DFT results

Within strained cells' levels (r2SCAN, without spin-orbit coupling), AlTaO4 (C2/m) is found to have a DP constant for holes of 1.7 eV.
chalcopyrite CuInTe2 (temperature: 300, bands: hse06, carriers: holes, doping: 19) was studied in strained cells' levels (r2SCAN, without spin-orbit coupling), where its DP constant for holes equals 2.4 eV.
Within strained cells' levels (r2SCAN, without spin-orbit coupling), Sr3SbBr3 (Pm-3m) is found to have a DP constant for holes of 1.6 eV.
SbSiTe3 (R-3) (temperature: 300, bands: hse06, carriers: holes, doping: 19) was studied in strained cells' levels (r2SCAN, without spin-orbit coupling), where its DP constant for holes equals 3.2 eV.
Within strained cells' levels (r2SCAN, without spin-orbit coupling), NaTlTe (P4/nmm) is found to have a DP constant for holes of 2.2 eV.